First-principles data

crystal, space group, method, result, observed
beta-Ge3N4, P63/m, "r2SCAN, harmonic", ratio of the lowest phonon gap's upper edge to its lower (1 if there is no gap) by r2SCAN 1.62; zero-point energy by r2SCAN 88.5 meV per atom; vibrational entropy at 298 K by r2SCAN 105.0 J/(mol K), Ge3N4 (phase not stated): standard entropy 155 J/(mol K)
MgRu₂O₈, P1, r2SCAN+rVV10, vibrational entropy (50 K) 44 J/(mol K); vibrational entropy (100 K) 99 J/(mol K); vibrational entropy (200 K) 196 J/(mol K); vibrational entropy (298 K) 271 J/(mol K); vibrational entropy (600 K) 430 J/(mol K); vibrational entropy (1000 K) 561 J/(mol K), -